First-principles data

| formula | symmetry | method | cell volume (hexagonal axes) [Å³] | number of atoms in the cell |
|---|---|---|---|---|
| Li3Pa3Se8 | No. 166 | r2SCAN+rVV10 | 1146 | 42 |